Calculated properties

formula, symmetry, system, method, phononic part of the thermal conductivity [W m-1 K-1], lattice thermal conductivity κl in the absence of isotopic disorder [W m-1 K-1], lattice thermal conductivity at a crystallite size of 100 nm [W m-1 K-1], lattice component of thermal diffusivity [mm²/s], constant-volume heat capacity [MJ/(m³ K)], heat-capacity-weighted anharmonic phonon linewidth as a percentage of frequency
YCuHfS4, Imma, at 300 K, DFT (r2SCAN), 2.4, 2.4, 1.5, 1.4, 1.76, 3.6